DFT results

According to r2SCAN+rVV10, LiCu3Br3Cl in R3m has a unit cell volume (hexagonal axes) of 520.8 Å³, a number of atoms in the cell of 24 and a volume per atom of 21.70 Å³.
At the EDIP (force field) level, 51R-silicon carbide shows a unit cell volume (hexagonal axes, 102 atoms) of 1058 Å³.
According to r2SCAN+rVV10, CaBiO2Cl in I4mm has a unit cell volume of 181.7 Å³ and a number of atoms in the cell of 10.
According to PET-OMat-S (machine-learned potential), IrPdGe2 in P2_1 has a unit cell volume (8 atoms) of 123.9 Å³ and a volume per atom of 15.48 Å³.